Simulation summary

r2SCAN+rVV10 run on LaScSe3 (space group Pnma) finished: mean Bader basin volume (La) = 21.5 Å³, mean Bader basin volume (Sc) = 10.6 Å³, mean Bader basin volume (Se) = 29.9 Å³
r2SCAN+U run on strontium cobalt iridium oxide (Sr4CoIr3O12) (space group P-1, no. 2) finished: mean Bader basin volume (Sr) = 15.4 Å³, mean Bader basin volume (Co) = 8.2 Å³, mean Bader basin volume (Ir) = 11.5 Å³, mean Bader basin volume (O) = 11.8 Å³
r²SCAN run on BaAuGe (space group P63/mmc) finished: mean Bader basin volume (Ba) = 27.9 Å³, mean Bader basin volume (Au) = 30.2 Å³, mean Bader basin volume (Ge) = 26.6 Å³
r2SCAN+rVV10 run on CaSe (space group P63/mmc) finished: mean Bader basin volume (Ca) = 13.9 Å³, mean Bader basin volume (Se) = 38.4 Å³
r²SCAN run on Sc8P3OS4 (space group R-3m, no. 166) finished: mean Bader basin volume (Sc) = 10.6 Å³, mean Bader basin volume (P) = 25.7 Å³, mean Bader basin volume (O) = 15.9 Å³, mean Bader basin volume (S) = 24.9 Å³
r²SCAN run on Fe2Co4Ge2C (space group I4/mmm) finished: mean Bader basin volume (Fe) = 10.0 Å³, mean Bader basin volume (Co) = 10.6 Å³, mean Bader basin volume (Ge) = 14.3 Å³, mean Bader basin volume (C) = 8.2 Å³
r²SCAN run on LaB2O4Cl (space group P-1, no. 2) finished: mean Bader basin volume (La) = 18.3 Å³, mean Bader basin volume (B) = 1.5 Å³, mean Bader basin volume (O) = 14.2 Å³, mean Bader basin volume (Cl) = 29.4 Å³
r²SCAN run on potassium palladium sulfide (K2PdS2) (space group Immm, no. 71) finished: mean Bader basin volume (K) = 20.6 Å³, mean Bader basin volume (Pd) = 21.4 Å³, mean Bader basin volume (S) = 29.1 Å³